First-principles data

Al$_{6}$AsP$_{2}$Sb$_{3}$ (P3m1, trigonal), constrained to the Ga$_{6}$P$_{2}$AsSb$_{3}$ lattice / HSE06 / calculated smallest direct gap: 1.103 eV